Task: estimate the r2SCAN+U result for CrGaTeO6 (P42nm) (for T = 600 K).
Answer: Λ_median of heat-carrying phonons 38 nm, median velocity of the phonons responsible for heat conduction 4.2 km/s and median lifetime of the phonons responsible for heat conduction 7.8 ps

Q: What does r2SCAN+rVV10 give for Mg2Ba3As4 (C2/m) (for T = 600 K)?
A: The Λ_median of heat-carrying phonons is 12 nm, the median velocity of the phonons responsible for heat conduction is 2.0 km/s and the median lifetime of the phonons responsible for heat conduction is 4.9 ps.

Task: estimate the r2SCAN+rVV10 result for tetradymite-type Bi2Te2Se (for T = 600 K).
Answer: Λ_median of heat-carrying phonons 20 nm, median velocity of the phonons responsible for heat conduction 1.4 km/s and median lifetime of the phonons responsible for heat conduction 14 ps

Q: What does r2SCAN meta-GGA give for SrGeF (R-3m) (for T = 600 K)?
A: The Λ_median of heat-carrying phonons is 11 nm, the median velocity of the phonons responsible for heat conduction is 2.4 km/s and the median lifetime of the phonons responsible for heat conduction is 4.3 ps.

Q: What does r2SCAN meta-GGA give for PtNa2C2 (P-3m1) (for T = 300 K)?
A: The Λ_median of heat-carrying phonons is 42 nm, the median velocity of the phonons responsible for heat conduction is 5.7 km/s and the median lifetime of the phonons responsible for heat conduction is 5.7 ps.

Task: estimate the r2SCAN meta-GGA result for SrY2S4 (Pnma) (at 300 K).
Answer: Λ_median of heat-carrying phonons 25 nm, median velocity of the phonons responsible for heat conduction 2.6 km/s and median lifetime of the phonons responsible for heat conduction 7.8 ps

Q: What does r2SCAN meta-GGA give for MgTiIrGa (F-43m) (at 300 K)?
A: The Λ_median of heat-carrying phonons is 26 nm, the median velocity of the phonons responsible for heat conduction is 2.5 km/s and the median lifetime of the phonons responsible for heat conduction is 10 ps.

Q: What does r2SCAN+rVV10 give for In4MnZnS8 (Cm) (for T = 600 K)?
A: The Λ_median of heat-carrying phonons is 21 nm, the median velocity of the phonons responsible for heat conduction is 2.1 km/s and the median lifetime of the phonons responsible for heat conduction is 9.4 ps.

Q: What does r2SCAN+rVV10 give for Se2S (C2) (for T = 300 K)?
A: The Λ_median of heat-carrying phonons is 11 nm, the median velocity of the phonons responsible for heat conduction is 1.9 km/s and the median lifetime of the phonons responsible for heat conduction is 5.2 ps.

Q: What does r2SCAN+U give for FeCa5O6 (C2/m) (for T = 300 K)?
A: The Λ_median of heat-carrying phonons is 41 nm, the median velocity of the phonons responsible for heat conduction is 4.3 km/s and the median lifetime of the phonons responsible for heat conduction is 8.3 ps.

Task: estimate the r2SCAN meta-GGA result for Pt2RbS3 (R-3m) (for T = 600 K).
Answer: Λ_median of heat-carrying phonons 7.0 nm, median velocity of the phonons responsible for heat conduction 1.7 km/s and median lifetime of the phonons responsible for heat conduction 4.4 ps

Task: estimate the r2SCAN meta-GGA result for Mn2MoP12 (C2/c) (for T = 300 K).
Answer: Λ_median of heat-carrying phonons 100 nm, median velocity of the phonons responsible for heat conduction 4.8 km/s and median lifetime of the phonons responsible for heat conduction 20 ps

Q: What does r2SCAN+rVV10 give for brannerite-type V2MgO6 (C2/m) (for T = 300 K)?
A: The Λ_median of heat-carrying phonons is 11 nm, the median velocity of the phonons responsible for heat conduction is 3.3 km/s and the median lifetime of the phonons responsible for heat conduction is 3.2 ps.

Q: What does r2SCAN meta-GGA give for GaPdZnO4 (C2/m) (for T = 600 K)?
A: The Λ_median of heat-carrying phonons is 21 nm, the median velocity of the phonons responsible for heat conduction is 3.2 km/s and the median lifetime of the phonons responsible for heat conduction is 5.6 ps.

Q: What does r2SCAN meta-GGA give for Zr2S (Pnnm) (for T = 600 K)?
A: The Λ_median of heat-carrying phonons is 28 nm, the median velocity of the phonons responsible for heat conduction is 3.0 km/s and the median lifetime of the phonons responsible for heat conduction is 9.4 ps.

Q: What does r2SCAN meta-GGA give for EuClF (P4/nmm) (for T = 600 K)?
A: The Λ_median of heat-carrying phonons is 5.1 nm, the median velocity of the phonons responsible for heat conduction is 2.0 km/s and the median lifetime of the phonons responsible for heat conduction is 2.7 ps.

Task: estimate the r2SCAN+rVV10 result for NbS4 (C2/c) (for T = 300 K).
Answer: Λ_median of heat-carrying phonons 39 nm, median velocity of the phonons responsible for heat conduction 3.2 km/s and median lifetime of the phonons responsible for heat conduction 12 ps

Q: What does r2SCAN meta-GGA give for ordered Mg0.25Zn0.75O (Pmn21) (for T = 300 K)?
A: The Λ_median of heat-carrying phonons is 140 nm, the median velocity of the phonons responsible for heat conduction is 2.8 km/s and the median lifetime of the phonons responsible for heat conduction is 44 ps.

Q: What does r2SCAN meta-GGA give for wurtzite AlN (for T = 600 K)?
A: The Λ_median of heat-carrying phonons is 73 nm, the median velocity of the phonons responsible for heat conduction is 6.0 km/s and the median lifetime of the phonons responsible for heat conduction is 10 ps.

Q: What does r2SCAN meta-GGA give for Sc2S3 (C2/m) (for T = 600 K)?
A: The Λ_median of heat-carrying phonons is 14 nm, the median velocity of the phonons responsible for heat conduction is 3.3 km/s and the median lifetime of the phonons responsible for heat conduction is 3.8 ps.

Q: What does r2SCAN meta-GGA give for BaTi4(PO4)6 (R-3) (at 300 K)?
A: The Λ_median of heat-carrying phonons is 3.4 nm, the median velocity of the phonons responsible for heat conduction is 2.4 km/s and the median lifetime of the phonons responsible for heat conduction is 1.6 ps.

Task: estimate the r2SCAN meta-GGA result for GaCuSiSe4 (I-4) (for T = 300 K).
Answer: Λ_median of heat-carrying phonons 120 nm, median velocity of the phonons responsible for heat conduction 2.2 km/s and median lifetime of the phonons responsible for heat conduction 49 ps

Q: What does r2SCAN meta-GGA give for CrVO4-type InPO4 (Cmcm) (for T = 600 K)?
A: The Λ_median of heat-carrying phonons is 22 nm, the median velocity of the phonons responsible for heat conduction is 3.2 km/s and the median lifetime of the phonons responsible for heat conduction is 6.1 ps.

Q: What does r2SCAN meta-GGA give for CaAsP (C2) (at 300 K)?
A: The Λ_median of heat-carrying phonons is 24 nm, the median velocity of the phonons responsible for heat conduction is 2.8 km/s and the median lifetime of the phonons responsible for heat conduction is 7.6 ps.